Within r2SCAN meta-GGA, GeO₆SrW (space group P312) (at 600 kelvin) is found to have a median free path (heat carriers) of 8.4 nm, a median speed (heat carriers) of 2.6 km/s and a median lifetime (heat carriers) of 3.2 ps. Within r2SCAN+rVV10, C8H6O4S2W (space group P-1) is found to have an electrons per atom (filled shells, O 2p) of 4.4, a band centre from the valence band top (filled shells, O 2p) of -6.71 eV, an electrons per atom (filled shells, S 3p) of 4.2 and a band centre from the valence band top (filled shells, S 3p) of -2.72 eV. C₄H₈Cl₂N₈Zn (space group P2₁/c) (under 1.5 GPa pressure) was studied in HSE06+D3(BJ), where its calculated smallest direct gap equals 5.839 eV. P (space group Im3̄m) was studied in HSE06+D3(BJ) (remark: doubtful: it includes the strain energy of another functional's geometry), where its energy relative to the R-3m structure equals 692.1 meV/atom. Cl₄F₂Rb₂Sn (space group C2/m) (lattice fixed to that of Rb₂GeF₂Cl₄) was studied in PET-MAD-S 1.6 (machine-learned potential) (remark: without LO-TO splitting), where its highest zone-center phonon frequency equals 529 cm-1. Experimentally, Ti7Cl16 (orthorhombic, Pnnm) has a density of 2.96 g/cm³ (single crystal). Within r2SCAN+U, Ti7Cl16 (space group P21/c) is found to have an energy above hull of 13 meV/atom and a density of 2.68 g/cm³. Within DD-r2SCANH, PbZrO3 (space group Amm2) (+1.5% uniaxial strain along [001], other dimensions held) is found to have a calculated band gap of 4.29 eV. Within HSE06+SOC, AsCdSbSn (space group I2₁2₁2₁) is found to have a undoped conductivity over relaxation time (c, 300 K) of 0.38 ×10¹⁸ per Ω m s, a undoped conductivity over relaxation time (c, 600 K) of 1.0 ×10¹⁸ per Ω m s and a undoped conductivity over relaxation time (c, 900 K) of 2.0 ×10¹⁸ per Ω m s.